Calculations on HfMn2Ge2 (space group I4/mmm) with DFT (r2SCAN) yield a bulk modulus of 127 GPa.
With DFT (r2SCAN), we obtain for La$_{2}$Rh$_{3}$Ge$_{5}$ (space group Ibam) a bulk modulus of 126 GPa.